YScSeS in Cm
functional: r2SCAN+rVV10
unit cell volume: 497.8 Å³
number of atoms in the cell: 24

Ta3Fe in Pm-3n
functional: DFT-PBEsol
cell volume (Z = 2): 126.7 Å³
volume per atom: 15.84 Å³

Nb5AlSb2 in I4/mcm
functional: r2SCAN+rVV10
unit cell volume: 583.7 Å³
number of formula units Z: 4

In7GaP8 in F-43m
functional: r2SCAN+rVV10
unit-cell volume: 1586 Å³
number of formula units Z: 4

Ag2Cu(SeO3)2 in C2/m
functional: r2SCAN+U+rVV10
unit-cell volume (Z = 2): 323.4 Å³

LiAg in P4/mmm
functional: DFT-PBEsol
unit cell volume (Z = 1): 30.30 Å³

La2Al2S in R-3m
functional: DFT (r2SCAN)
volume of the unit cell (hexagonal axes, Z = 3): 386.8 Å³
volume per atom: 25.78 Å³

Al15Ge16WO48 in P312
functional: DFT (r2SCAN)
unit cell volume: 944.8 Å³
number of formula units Z: 1

TiMoN2 in R-3m
functional: MACE-MPA-0 (machine-learned potential)
unit cell volume (hexagonal axes, 12 atoms): 118.9 Å³

AlSb in I-4m2
functional: DFT (LDA)
unit cell volume: 89.75 Å³
number of formula units Z: 2

Cs2SnI6 in Fm-3m
functional: SCAN
cell volume V: 1633 Å³
number of atoms in the cell: 36

Ba3RuMnO7 in I4mm
functional: PBE+U
unit cell volume (Z = 2): 352.1 Å³
volume per atom: 14.67 Å³